orthorhombic Bi₂AlGaO₆ (space group Pcc2) was studied in SevenNet-0 (machine-learned potential), where its volume of the unit cell equals 283.7 Å³, its number of formula units Z equals 2 and its volume per atom equals 14.18 Å³. Within r²SCAN, tetragonal PuPd₆Au (space group P4/mmm) is found to have a volume of the unit cell (Z = 1) of 131.5 Å³.